Simulation summary

When BeCd₄SSe₄ (space group R3m) is calculated with PBEsol, the average volume per atom is 25.1 Å³/atom.
When Ba₃Lu₂O₇ (space group I4/mmm) is calculated with PET-MAD-S 1.6 (machine-learned potential), the average volume per atom is 16.7 Å³/atom.
We ran HSEsol+SOC on Y₂Ni₂Te (space group P6̄m2) (-2% biaxial strain in the (0001) plane) and found that its average volume per atom is 21.2 Å³/atom.
We ran r2SCAN on Fe₄CoNi (space group C2/m) and found that its average volume per atom is 11.6 Å³/atom.
When ordered VNi₂Al₁.₅Ga₁.₅ (space group I4/mmm) is calculated with MACE-MPA-0 (machine-learned potential), the average volume per atom is 12.8 Å³/atom.
When Sc₈In (space group I4/mmm) is calculated with r2SCAN, the average volume per atom is 24.4 Å³/atom.
When Ta3Zn3N (space group Fd-3m) is calculated with r2SCAN, the average volume per atom is 13.8 Å³/atom.
We ran PET-OMAD-S (machine-learned potential) on rock-salt SnAs (space group Fm-3m) (at 1 GPa) and found that its average volume per atom is 23.0 Å³/atom.
When K₃Na₃VCl₈ (space group R3̄m) is calculated with r2SCAN+U+rVV10, the average volume per atom is 26.4 Å³/atom.
We ran r2SCAN on RaYbF₅ (space group C2/c) and found that its average volume per atom is 15.4 Å³/atom.
We ran rev-vdW-DF2 on BiSnPS₆ (space group R3) (+1.5% biaxial strain in the (0001) plane) and found that its average volume per atom is 22.1 Å³/atom.
When Sr₂MgTeO₆ (space group C2/m) is calculated with r2SCAN+rVV10, the average volume per atom is 12.3 Å³/atom.